SG4 run on tetragonal AgTlSe [P4/nmm] finished: volume of the conventional unit cell (Z = 2) = 145.3 Å³, volume per atom = 24.22 Å³